Compound & Space group & System & Functional & Remark & Result \\
\hline
Ca$_{2}$Pd$_{6}$Sb & C2/m & $\mathrm{Co_{Pd}}$ (10-fold site), 1 of 24 replaced & DFT (PBEsol) & - & density of states within about 0.4 eV of the Fermi energy 0.528 states/eV per atom; degree of spin polarisation around E$_{F}$ -9.77 %; total magnetic moment per cell 1.33 μ_B; largest local spin magnetic moment μ$_{spin}$ 1.362 μ_B \\
α-CTa$_{2}$ & P$\bar{3}$m1 & - & OFR2 & - & density of states within about 0.4 eV of the Fermi energy 0.269 states/eV per atom \\
Pd$_{3}$Ru$_{3}$Ta$_{2}$ & Pmmm & $\mathrm{Ni_{Pd}}$ (next to 2 Pd, 6 Ru and 4 Ta), 1 of 12 replaced & DFT (PBEsol) & - & density of states within about 0.4 eV of the Fermi energy 0.736 states/eV per atom \\
C$_{3}$Ti$_{2}$V & I4/mmm & $\mathrm{N_{C}}$ (next to 5 Ti and 1 V), doped with 6.67% nitrogen & HSE06 hybrid DFT & - & density of states within about 0.4 eV of the Fermi energy 0.279 states/eV per atom \\
CoNi$_{2}$Pt & P4mm & $\mathrm{Ir_{Pt}}$, 1 of 8 replaced & optPBE-vdW & - & density of states within about 0.4 eV of the Fermi energy 1.403 states/eV per atom; degree of spin polarisation around E$_{F}$ -49.82 %; total magnetic moment per cell 25.93 μ_B; largest local spin magnetic moment μ$_{spin}$ 1.748 μ_B \\
FeSi$_{2}$ & P4/mmm & $\mathrm{Na_{Fe}}$, doped with 25% sodium & DFT-LDA & - & density of states within about 0.4 eV of the Fermi energy 0.472 states/eV per atom; degree of spin polarisation around E$_{F}$ 9.17 %; total magnetic moment per cell 0.892 μ_B; largest local spin magnetic moment μ$_{spin}$ 0.427 μ_B \\
Ba2GaSi3 & Fmmm & neutral Ga interstitial, 24-atom cell & OFR2 & - & density of states within about 0.4 eV of the Fermi energy 0.522 states/eV per atom \\
Ba$_{4}$GaGe$_{7}$ & P$\bar{6}$m2 & - & r2SCAN meta-GGA & - & density of states within about 0.4 eV of the Fermi energy 0.511 states/eV per atom \\
CoRhSnZn & F$\bar{4}$3m & - & r2SCAN meta-GGA & - & density of states within about 0.4 eV of the Fermi energy 0.446 states/eV per atom; degree of spin polarisation around E$_{F}$ 1.70 %; largest local spin magnetic moment μ$_{spin}$ 1.178 μ_B \\
CsLiCdF6 & P-31c & - & DFT-LDA & - & density of states within about 0.4 eV of the Fermi energy 0.897 states/eV per atom \\
CsS$_{2}$Yb & P6$_{3}$/mmc & $\mathrm{Br_{S}}$, 1 of 16 replaced & r2SCAN meta-GGA & doubtful & density of states within about 0.4 eV of the Fermi energy 2.917 states/eV per atom \\
Au$_{2}$Yb & I4/mmm & - & r2SCAN meta-GGA & doubtful & density of states within about 0.4 eV of the Fermi energy 5.031 states/eV per atom \\
AlB2-type B$_{2}$Hf & - & - & BEEF-vdW & - & density of states within about 0.4 eV of the Fermi energy 0.098 states/eV per atom \\
Hf3Ti3Au2 & Pmma & 2 + 2 superlattice & DFT (PBEsol) & - & density of states within about 0.4 eV of the Fermi energy 0.908 states/eV per atom \\
Ca2CrP3 & P-1 & - & DFT (PBEsol) & - & density of states within about 0.4 eV of the Fermi energy 0.467 states/eV per atom; Voigt–Reuss–Hill shear modulus 30.71 GPa; isotropic Young's modulus in the Voigt–Reuss–Hill (VRH) scheme 76.85 GPa; polycrystalline Poisson's ratio ν (Hill average) 0.251; polycrystalline longitudinal elastic wave velocity v$_{l}$ 5.332 km s⁻¹; transverse elastic wave velocity in the polycrystal 3.073 km s⁻¹ \\
CaSi$_{3}$Zn$_{4}$ & P4/mmm & - & MVS & - & density of states within about 0.4 eV of the Fermi energy 0.140 states/eV per atom \\
Au$_{2}$Pt$_{3}$Rh$_{3}$Zn$_{4}$ & I4/mmm & - & BLYP & - & density of states within about 0.4 eV of the Fermi energy 0.688 states/eV per atom \\
B$_{3}$C$_{2}$Hf$_{15}$N$_{10}$ & Cm & well-separated dopants & HSE06 hybrid DFT & - & density of states within about 0.4 eV of the Fermi energy 0.181 states/eV per atom \\
Mo$_{3}$S$_{8}$V & P$\bar{6}$m2 & - & MS-B86bl & - & density of states within about 0.4 eV of the Fermi energy 0.101 states/eV per atom; degree of spin polarisation around E$_{F}$ -46.47 %; largest local spin magnetic moment μ$_{spin}$ 0.965 μ_B \\
Rh$_{3}$SrZn$_{2}$ & P6/mmm & - & HSE06 hybrid DFT & - & density of states within about 0.4 eV of the Fermi energy 0.516 states/eV per atom; Voigt–Reuss–Hill shear modulus 52.86 GPa; isotropic Young's modulus in the Voigt–Reuss–Hill (VRH) scheme 138.3 GPa; C$_{11}$ 173.9 GPa; C$_{12}$ 86.09 GPa; C$_{13}$ 85.35 GPa \\
AgSc$_{6}$Te$_{2}$ & P$\bar{6}$2m & neutral $\mathrm{Ag_{Te}}$, 27-atom simulation cell & r²SCAN+SOC & - & density of states within about 0.4 eV of the Fermi energy 1.126 states/eV per atom \\
Ti2TaNb & Pmm2 & 1 + 1 superlattice & optB88-vdW & - & density of states within about 0.4 eV of the Fermi energy 1.476 states/eV per atom \\
AuMgSc$_{2}$ & P4/mmm & - & r2SCAN meta-GGA & - & density of states within about 0.4 eV of the Fermi energy 0.595 states/eV per atom \\
Al3Sb2As & Cmcm & - & r2SCAN meta-GGA & - & density of states within about 0.4 eV of the Fermi energy 0.292 states/eV per atom \\
ordered Zr$_{0.5}$Ti$_{0.5}$WSi$_{4}$ & C222 & neutral $\mathrm{V_{Si}}$ (next to 5 Si, 2 Ti, 2 W and 1 Zr), 24-atom simulation cell & r2SCAN meta-GGA & - & density of states within about 0.4 eV of the Fermi energy 0.304 states/eV per atom \\
Ag$_{4}$Pd$_{5}$Zn & P4/mmm & - & r2SCAN meta-GGA & - & density of states within about 0.4 eV of the Fermi energy 0.403 states/eV per atom \\
InAl2B5N8 & P3m1 & on the lattice of GaAl2B5N8 & r²SCAN+D3(BJ)-ATM & - & density of states within about 0.4 eV of the Fermi energy 0.191 states/eV per atom \\
W2ZnO4 & Fd-3m & -2.25% biaxial strain in the (111) plane & vdW-DF3-opt2 & - & density of states within about 0.4 eV of the Fermi energy 0.423 states/eV per atom \\
CaInMgSc & F$\bar{4}$3m & $\mathrm{Y_{Sc}}$, 1 of 8 replaced & HSE06 hybrid DFT & - & density of states within about 0.4 eV of the Fermi energy 0.486 states/eV per atom \\
NiPdAu7 & P-31m & - & DFT-LDA & - & density of states within about 0.4 eV of the Fermi energy 0.578 states/eV per atom \\
Ag$_{2}$Au$_{10}$Ca & P$\bar{1}$ & $\mathrm{Li_{Ag}}$, 1 of 4 replaced & GAM & doubtful & density of states within about 0.4 eV of the Fermi energy 0.262 states/eV per atom \\
Au$_{2}$TaWZr$_{4}$ & Pmma & 2/2 SL & r2SCAN meta-GGA & - & density of states within about 0.4 eV of the Fermi energy 0.864 states/eV per atom \\